DFT results

* monoclinic ordered CuGaTe1.5S0.5 [C2, No. 5]: a search for surface states (r2SCAN+rVV10) (remark: may differ on a face or cut of like energy) calculated reach of empty surface states into the gap 0.00 eV, calculated reach of filled surface states into the gap 0.00 eV, calculated part of the gap that surface states fill 0.00 eV